| crystal | symmetry | functional | remark | result | measured |
|---|---|---|---|---|---|
| rhombohedral Mn2Ba3O8 | R-3m, No. 166 | r²SCAN+U | - | vibrational entropy at 50 K 40 J/(mol K); vibrational entropy at 100 K 117 J/(mol K); vibrational entropy at 200 K 246 J/(mol K); vibrational entropy at 298 K 341 J/(mol K); vibrational entropy at 600 K 538 J/(mol K); vibrational entropy at 1000 K 697 J/(mol K) | - |
| orthorhombic PdMo | Pmma, No. 51 | DFT-PBEsol | - | softest optical mode frequency at q = 0 (negative if unstable) 98.62 cm⁻¹; directionally averaged linear coefficient of thermal expansion (CTE) at 300 K 7.691 ×10⁻⁶ K⁻¹; Gruneisen gamma at 300 K 2.197; molar heat capacity at constant pressure and 300 K 48.82 J/(mol K); entropy at 298.15 K 63.54 J/(mol K) | - |
| Ba4SrFe3O12 | Im-3m | r²SCAN+U | - | hull distance 93 meV per atom; D(EF) 0.38 per eV per atom; band-structure Sommerfeld coefficient γ_band 18.0 mJ/(mol K²); crystallographic density Dx 6.04 g/cm^3 | - |
| Cu2ZnIrO6 | R3 | DFT-r2SCAN | - | hull distance 80 meV per atom; cohesion energy 4.21 eV per atom; D(EF) 0.13 per eV per atom; band-structure Sommerfeld coefficient γ_band 3.1 mJ/(mol K²); crystallographic density Dx 7.88 g/cm^3; spin-orbit-corrected formation energy per atom -0.877 eV per atom | - |
| tetragonal Ir2NbTiLa | I-4m2, No. 119 | DFT-r2SCAN | - | hull distance 0.0 meV per atom; cohesion energy 6.64 eV per atom; D(EF) 0.54 per eV per atom; band-structure Sommerfeld coefficient γ_band 6.40 mJ/(mol K²); crystallographic density Dx 10.69 g/cm^3; spin-orbit-corrected formation energy per atom -0.780 eV per atom | - |
| non-crystalline Si0.495C0.505:H (7 at.% H, mass density 2.418 g cm⁻³) | - | r²SCAN+rVV10 | a learned potential made the glass; the glass is under strong stress | vibrational entropy (300 K) 1.29 k_B per atom; ZPE 108 meV per atom | - |
| Sc4Cu3Ag | Im-3m | PET-OMAD-S (machine-learned potential) | - | directionally averaged linear coefficient of thermal expansion (CTE) at 300 K 14.42 ×10⁻⁶ K⁻¹; Gruneisen gamma at 300 K 1.692; molar heat capacity at constant pressure and 300 K 195.28 J/(mol K); entropy at 298.15 K 302.88 J/(mol K) | - |
| FeSi-type MnSi | - | PBEsol+DMFT at 600 K with a fixed double counting, paramagnetic | - | energy gap from paramagnetic DMFT 0.0 eV; correlation-induced mass enhancement calculated with DMFT 2.10; DMFT electronic specific heat coefficient per formula unit 13.3 mJ/(mol K²); maximum DMFT instantaneous local moment √⟨m_z²⟩ 2.05 μ_B; maximum persistent local moment μ_loc (one Cartesian component, paramagnetic DMFT) 0.80 μ_B | band gap 0 eV (a metal, no gap), Sommerfeld coefficient 36 mJ/(mol K²) |
| rhombohedral Au6IrBa12 | R-3, No. 148 | DFT-r2SCAN | - | hull distance 4 meV per atom; cohesion energy 3.31 eV per atom; D(EF) 0.61 per eV per atom; band-structure Sommerfeld coefficient γ_band 27.2 mJ/(mol K²); crystallographic density Dx 6.14 g/cm^3; spin-orbit-corrected formation energy per atom -0.555 eV per atom | - |
| non-crystalline Ta-Al-Ba-O (cation ratio Ta:Al:Ba = 62:27:11) | - | r²SCAN+rVV10 | a learned potential made the glass | vibrational entropy (300 K) 2.39 k_B per atom; ZPE 74.3 meV per atom | - |
| amorphous nickel-copper-silicon (63 at.% Ni, 9 at.% Cu and 28 at.% Si) | - | DFT-r2SCAN | a learned potential made the glass; some cells are partly ordered | vibrational entropy (300 K) 3.34 k_B per atom; ZPE 41.8 meV per atom | - |
| ZrTiN2 | P4/mmm | DFT-r2SCAN | - | CV,m at 50 K 8.0 J/(mol K); CV,m at 100 K 30.0 J/(mol K); CV,m at 200 K 61.6 J/(mol K); CV,m at 298 K 77.6 J/(mol K); CV,m at 600 K 93.2 J/(mol K); CV,m at 1000 K 97.2 J/(mol K) | - |
| monoclinic CrPSe3S | C2/m, No. 12 | r²SCAN+rVV10 | - | CV,m at 50 K 39.0 J/(mol K); CV,m at 100 K 79.8 J/(mol K); CV,m at 200 K 119.4 J/(mol K); CV,m at 298 K 133.8 J/(mol K); CV,m at 600 K 145.2 J/(mol K); CV,m at 1000 K 148.2 J/(mol K) | - |
| trigonal ZnCdSeS | P3m1, No. 156 | DFT-r2SCAN | - | CV,m at 50 K 34.4 J/(mol K); CV,m at 100 K 64.8 J/(mol K); CV,m at 200 K 87.6 J/(mol K); CV,m at 298 K 94.0 J/(mol K); CV,m at 600 K 98.4 J/(mol K); CV,m at 1000 K 99.2 J/(mol K) | - |
| rhombohedral CdPbSeTe | R3m, No. 160 | DFT-PBEsol | - | softest optical mode frequency at q = 0 (negative if unstable) 60.71 cm⁻¹; directionally averaged linear coefficient of thermal expansion (CTE) at 300 K 19.45 ×10⁻⁶ K⁻¹; Gruneisen gamma at 300 K 2.207; molar heat capacity at constant pressure and 300 K 102.12 J/(mol K); entropy at 298.15 K 201.12 J/(mol K) | - |
| trigonal SnAu2La2Ge | P3m1, No. 156 | DFT-r2SCAN | - | hull distance 22 meV per atom; cohesion energy 4.59 eV per atom; D(EF) 0.16 per eV per atom; band-structure Sommerfeld coefficient γ_band 2.28 mJ/(mol K²); crystallographic density Dx 9.45 g/cm^3; spin-orbit-corrected formation energy per atom -0.961 eV per atom | - |